DFT results

Compound; Functional; Elastic modulus under isotropic strain [GPa]; Static dielectric constant εs; Density [g/cm³]
chabazite-type SiO2 with 4 bridging CF2 groups; the DFT code (rVV10); 32.9; 3.31; 1.84